Calculated properties

| Crystal | Symmetry | Theory | Remark | Result |
|---|---|---|---|---|
| Re2SiP2 | P-4c2 | r2SCAN | - | magnetic moment per formula unit 0.00 μB |
| K2CrF5 | Pnma | r2SCAN+U | - | magnetic moment 0.00 μB/formula unit |
| Cr2Ru3Al | P4/mmm | WC | another spin order may be lower | magnetic moment 2.95 μB/formula unit |
| Li2PtNbO2 | P-6m2 | r2SCAN | - | total spin moment 0.00 μB per formula unit |
| C2CuN2Se2 | C2/m | HSE03 | another spin order may be lower | net magnetic moment per formula unit 0.99 μB |
| FeVO3 | R3c | r2SCAN | - | magnetic moment per formula unit 3.0 μB |
| Li3CeBi2 | P-3m1 | r2SCAN+rVV10 | - | magnetic moment 0.00 μB/formula unit |
| Ac2MgGeO6 | C2/m | HSE06 | - | total magnetic moment 0.00 μB/formula unit |